With r2SCAN, we obtain for Pd5PbP (P4/mmm) an elastic constant C33 of 215.1 GPa, an elastic constant C44 of 30.78 GPa, a Poisson's ratio (Hill average) of 0.379, a longitudinal speed of sound in a polycrystal of 4.303 km/s, a transverse speed of sound in a polycrystal of 1.900 km/s and an elastic Debye temperature of 252.5 K.